First-principles data

According to r2SCAN, Sr₂InGe (P2₁/m) has an E_hull of 15 meV per atom, a cohesive energy (E_coh) of 3.11 eV per atom, a total DOS at the Fermi energy of 0.50 per eV per atom, a bare electronic specific heat coefficient γ of 4.68 mJ/(mol K²) and a mass per unit volume of 4.62 g/cm^3.
At the r2SCAN level, La2Au5Ge3 (Ibam) shows an E_hull of 6 meV per atom, a cohesive energy (E_coh) of 4.30 eV per atom, a total DOS at the Fermi energy of 0.40 per eV per atom, a bare electronic specific heat coefficient γ of 9.4 mJ/(mol K²), a mass per unit volume of 11.55 g/cm^3 and an energy of formation including the spin-orbit interaction of -0.664 eV per atom.
According to r2SCAN, Fe3Al4 (I4/mmm) has an E_hull of 55 meV per atom, a cohesive energy (E_coh) of 4.25 eV per atom, a total DOS at the Fermi energy of 0.38 per eV per atom, a bare electronic specific heat coefficient γ of 6.23 mJ/(mol K²) and a mass per unit volume of 5.14 g/cm^3.
According to r²SCAN+rVV10, CuSnSb₂ (I4̄2d) has an E_hull of 91 meV per atom, a cohesive energy (E_coh) of 3.21 eV per atom, a total DOS at the Fermi energy of 0.53 per eV per atom, a bare electronic specific heat coefficient γ of 4.96 mJ/(mol K²), a mass per unit volume of 6.08 g/cm^3 and an energy of formation including the spin-orbit interaction of 0.081 eV per atom.
According to r2SCAN, La6YIn5 (Cmmm) has an E_hull of 71 meV per atom, a cohesive energy (E_coh) of 3.83 eV per atom, a total DOS at the Fermi energy of 0.72 per eV per atom, a bare electronic specific heat coefficient γ of 20.4 mJ/(mol K²) and a mass per unit volume of 6.54 g/cm^3.
At the r2SCAN level, Mg4Ag4Ga3 (C2/m) shows an E_hull of 33 meV per atom, a cohesive energy (E_coh) of 2.57 eV per atom, a total DOS at the Fermi energy of 0.25 per eV per atom, a bare electronic specific heat coefficient γ of 6.6 mJ/(mol K²) and a mass per unit volume of 6.22 g/cm^3.
At the r2SCAN level, BaW₂P₂ (I4/mmm) shows an E_hull of 79 meV per atom, a cohesive energy (E_coh) of 5.55 eV per atom, a total DOS at the Fermi energy of 0.43 per eV per atom, a bare electronic specific heat coefficient γ of 5.00 mJ/(mol K²), a mass per unit volume of 9.00 g/cm^3 and an energy of formation including the spin-orbit interaction of -0.595 eV per atom.
At the r2SCAN level, ordered Hf₀.₅Ti₀.₅Zn₂ (F4̄3m) shows an E_hull of 0.0 meV per atom, a cohesive energy (E_coh) of 3.12 eV per atom, a total DOS at the Fermi energy of 0.38 per eV per atom, a bare electronic specific heat coefficient γ of 2.70 mJ/(mol K²), a mass per unit volume of 8.73 g/cm^3 and an energy of formation including the spin-orbit interaction of -0.301 eV per atom.
At the r2SCAN level, Sc₃Ni₈Sb (R3m) shows an E_hull of 94 meV per atom, a cohesive energy (E_coh) of 4.74 eV per atom, a total DOS at the Fermi energy of 0.76 per eV per atom, a bare electronic specific heat coefficient γ of 21.6 mJ/(mol K²), a mass per unit volume of 7.49 g/cm^3 and an energy of formation including the spin-orbit interaction of -0.422 eV per atom.
According to r2SCAN, Cr₂Ru₂N (R3̄m) has an E_hull of 170 meV per atom, a cohesive energy (E_coh) of 5.05 eV per atom, a total DOS at the Fermi energy of 0.59 per eV per atom, a bare electronic specific heat coefficient γ of 6.95 mJ/(mol K²) and a mass per unit volume of 9.45 g/cm^3.
According to r²SCAN+rVV10, K₈O₄Br (C2/m) has an E_hull of 110 meV per atom, a cohesive energy (E_coh) of 2.78 eV per atom, a total DOS at the Fermi energy of 0.87 per eV per atom, a bare electronic specific heat coefficient γ of 26.5 mJ/(mol K²) and a mass per unit volume of 1.83 g/cm^3.
At the r²SCAN+rVV10 level, Cu3TeS (P21/m) shows an E_hull of 78 meV per atom, a cohesive energy (E_coh) of 3.69 eV per atom, a total DOS at the Fermi energy of 0.55 per eV per atom, a bare electronic specific heat coefficient γ of 6.55 mJ/(mol K²), a mass per unit volume of 6.43 g/cm^3 and an energy of formation including the spin-orbit interaction of -0.089 eV per atom.
According to r2SCAN, Ca₃In₂Al (Cmmm) has an E_hull of 50 meV per atom, a cohesive energy (E_coh) of 2.89 eV per atom, a total DOS at the Fermi energy of 0.43 per eV per atom, a bare electronic specific heat coefficient γ of 6.06 mJ/(mol K²) and a mass per unit volume of 3.81 g/cm^3.
At the r2SCAN level, La₂IrAu (P2₁/m) shows an E_hull of 21 meV per atom, a cohesive energy (E_coh) of 5.48 eV per atom, a total DOS at the Fermi energy of 0.69 per eV per atom, a bare electronic specific heat coefficient γ of 6.52 mJ/(mol K²), a mass per unit volume of 10.62 g/cm^3 and an energy of formation including the spin-orbit interaction of -0.864 eV per atom.
According to r2SCAN, BaCa₆ (C2/m) has an E_hull of 16 meV per atom, a cohesive energy (E_coh) of 2.06 eV per atom, a total DOS at the Fermi energy of 0.98 per eV per atom, a bare electronic specific heat coefficient γ of 16.24 mJ/(mol K²) and a mass per unit volume of 1.95 g/cm^3.
At the r2SCAN level, Ru₂ZnB₂ (Cmmm) shows an E_hull of 93 meV per atom, a cohesive energy (E_coh) of 5.51 eV per atom, a total DOS at the Fermi energy of 0.36 per eV per atom, a bare electronic specific heat coefficient γ of 4.20 mJ/(mol K²) and a mass per unit volume of 9.16 g/cm^3.
According to r2SCAN, Sr2IrAuAl4 (Amm2) has an E_hull of 32 meV per atom, a cohesive energy (E_coh) of 4.22 eV per atom, a total DOS at the Fermi energy of 0.44 per eV per atom, a bare electronic specific heat coefficient γ of 8.32 mJ/(mol K²), a mass per unit volume of 6.16 g/cm^3 and an energy of formation including the spin-orbit interaction of -0.671 eV per atom.
According to r2SCAN, SrIn₅ (Cmmm) has an E_hull of 71 meV per atom, a cohesive energy (E_coh) of 2.57 eV per atom, a total DOS at the Fermi energy of 0.44 per eV per atom, a bare electronic specific heat coefficient γ of 6.24 mJ/(mol K²) and a mass per unit volume of 6.62 g/cm^3.
At the r2SCAN level, CrRh₄ (I4/mmm) shows an E_hull of 45 meV per atom, a cohesive energy (E_coh) of 5.13 eV per atom, a total DOS at the Fermi energy of 1.01 per eV per atom, a bare electronic specific heat coefficient γ of 11.95 mJ/(mol K²) and a mass per unit volume of 11.32 g/cm^3.
According to r2SCAN, ScZrP (Pnma) has an E_hull of 57 meV per atom, a cohesive energy (E_coh) of 5.52 eV per atom, a total DOS at the Fermi energy of 0.63 per eV per atom, a bare electronic specific heat coefficient γ of 4.44 mJ/(mol K²) and a mass per unit volume of 5.07 g/cm^3.
At the r²SCAN+rVV10 level, LaTh₄Se₅ (C2/m) shows an E_hull of 10 meV per atom, a cohesive energy (E_coh) of 6.16 eV per atom, a total DOS at the Fermi energy of 0.65 per eV per atom, a bare electronic specific heat coefficient γ of 15.3 mJ/(mol K²), a mass per unit volume of 9.22 g/cm^3 and an energy of formation including the spin-orbit interaction of -1.831 eV per atom.
According to r2SCAN, LaAu₅Ga₂ (Immm) has an E_hull of 28 meV per atom, a cohesive energy (E_coh) of 3.83 eV per atom, a total DOS at the Fermi energy of 0.35 per eV per atom, a bare electronic specific heat coefficient γ of 6.56 mJ/(mol K²), a mass per unit volume of 13.06 g/cm^3 and an energy of formation including the spin-orbit interaction of -0.497 eV per atom.
According to r2SCAN, Gd₂YMg₃AuGa₂ (Amm2) has an E_hull of 0.0 meV per atom, a cohesive energy (E_coh) of 3.56 eV per atom, a total DOS at the Fermi energy of 0.38 per eV per atom, a bare electronic specific heat coefficient γ of 8.01 mJ/(mol K²), a mass per unit volume of 6.58 g/cm^3 and an energy of formation including the spin-orbit interaction of -0.637 eV per atom.
At the r2SCAN level, YMgNi₁₇ (R3m) shows an E_hull of 56 meV per atom, a cohesive energy (E_coh) of 4.53 eV per atom, a total DOS at the Fermi energy of 0.98 per eV per atom, a bare electronic specific heat coefficient γ of 44.1 mJ/(mol K²) and a mass per unit volume of 8.08 g/cm^3.
According to r2SCAN, Pb₂OsO₅ (Immm) has an E_hull of 0.0 meV per atom, a cohesive energy (E_coh) of 4.71 eV per atom, a total DOS at the Fermi energy of 0.38 per eV per atom, a bare electronic specific heat coefficient γ of 7.12 mJ/(mol K²), a mass per unit volume of 9.94 g/cm^3 and an energy of formation including the spin-orbit interaction of -1.148 eV per atom.
According to r2SCAN, TiTa2Nb2 (C2/m) has an E_hull of 29 meV per atom, a cohesive energy (E_coh) of 6.67 eV per atom, a total DOS at the Fermi energy of 1.55 per eV per atom, a bare electronic specific heat coefficient γ of 18.20 mJ/(mol K²), a mass per unit volume of 11.09 g/cm^3 and an energy of formation including the spin-orbit interaction of 0.020 eV per atom.
At the r2SCAN level, CaScSe₂ (P4/nmm) shows an E_hull of 66 meV per atom, a cohesive energy (E_coh) of 4.81 eV per atom, a total DOS at the Fermi energy of 0.35 per eV per atom, a bare electronic specific heat coefficient γ of 3.32 mJ/(mol K²) and a mass per unit volume of 4.39 g/cm^3.
According to r2SCAN, Y2Cu7Al12 (P-3) has an E_hull of 64 meV per atom, a cohesive energy (E_coh) of 4.06 eV per atom, a total DOS at the Fermi energy of 0.30 per eV per atom, a bare electronic specific heat coefficient γ of 14.7 mJ/(mol K²) and a mass per unit volume of 4.70 g/cm^3.
At the r²SCAN+rVV10 level, ordered Hf₀.₅Ti₀.₅Te₂ (P2/m) shows an E_hull of 11 meV per atom, a cohesive energy (E_coh) of 4.50 eV per atom, a total DOS at the Fermi energy of 0.32 per eV per atom, a bare electronic specific heat coefficient γ of 2.25 mJ/(mol K²), a mass per unit volume of 7.02 g/cm^3 and an energy of formation including the spin-orbit interaction of -0.891 eV per atom.
According to r2SCAN, PtCuAu₂ (P4mm) has an E_hull of 33 meV per atom, a cohesive energy (E_coh) of 4.16 eV per atom, a total DOS at the Fermi energy of 0.34 per eV per atom, a bare electronic specific heat coefficient γ of 3.20 mJ/(mol K²), a mass per unit volume of 17.56 g/cm^3 and an energy of formation including the spin-orbit interaction of -0.056 eV per atom.
According to r2SCAN, SrZn₃Al (I4mm) has an E_hull of 44 meV per atom, a cohesive energy (E_coh) of 2.21 eV per atom, a total DOS at the Fermi energy of 0.43 per eV per atom, a bare electronic specific heat coefficient γ of 5.10 mJ/(mol K²) and a mass per unit volume of 5.02 g/cm^3.
According to r²SCAN+rVV10, Ba₈Au₂O (C2/m) has an E_hull of 65 meV per atom, a cohesive energy (E_coh) of 3.31 eV per atom, a total DOS at the Fermi energy of 0.65 per eV per atom, a bare electronic specific heat coefficient γ of 16.9 mJ/(mol K²), a mass per unit volume of 5.13 g/cm^3 and an energy of formation including the spin-orbit interaction of -0.741 eV per atom.